CsCl-type KH (Pm-3m), +2.4% biaxial strain in the (001) plane by LDA → lowest q = 0 optical phonon frequency ν_opt (minus sign if imaginary) 433.8 1/cm, mean high-frequency relative permittivity 3.362, directionally averaged long-wavelength refractive index 1.834, linear birefringence (e-ray index minus o-ray index) -0.009; vs measured: unstrained KH (Fm-3m): refractive index = 1.453 (at 589 nm, 298 K)
Bi2 Sr1 Zn2 (P-3m1) by GGA-PBEsol → formation energy -0.3 eV per atom
Mg1 Ni2 P1 (Cmcm) by r²SCAN → interband imaginary permittivity ε″ at 0.5 eV 33, interband imaginary permittivity ε″ at 0.75 eV 28, interband imaginary permittivity ε″ at 1 eV 20, interband imaginary permittivity ε″ at 1.25 eV 17, interband imaginary permittivity ε″ at 1.5 eV 18, interband imaginary permittivity ε″ at 2 eV 17
Ba1 K1 O7 Si2 Y1 (P21/c), Na_Ba center, in the growth that favours it most by r2SCAN with HSE06 band edges (remark: further charges may be stable) → defect formation energy of the 0 charge state for EF at the valence band edge 1.60 eV, defect formation energy of the -1 charge state for EF at the valence band edge 2.84 eV
Ba2Cu2Al (R-3m) by r2SCAN+rVV10 → spontaneous magnetization 0.026 T, spin polarization P at the Fermi energy -4 %
BaY2MgO5 (Immm) by Boltzmann equation in r2SCAN → coherence fraction κC/(κP + κC) at 300 K from r2SCAN BTE calculations 13.16 %, lattice thermal conductivity anisotropy ratio κ_max/κ_min at 300 K (BTE, r2SCAN) 1.51, lowest directional κL at 300 K (r2SCAN, phonon BTE) 3.12 W m-1 K-1, mean relative spectral width of the phonon modes at 300 K from Boltzmann transport theory at the r²SCAN level 3.92 %, isotropic average of the lattice thermal conductivity at 300 K at the r2SCAN level 3.92 W m-1 K-1
Au2 O10 Se3 (Cmc21), V_Au center, in equilibrium with the phases into which the crystal would decompose by r2SCAN+rVV10 with HSE06 band edges → defect formation energy of the +1 charge state for EF at the valence band edge 1.83 eV, defect formation energy of the -1 charge state for EF at the valence band edge 5.63 eV
Au5Zn2Al2 (C2/m) by r²SCAN → C11 140 GPa, C12 105 GPa, C13 104 GPa, C22 173 GPa, C23 84.0 GPa, C33 187 GPa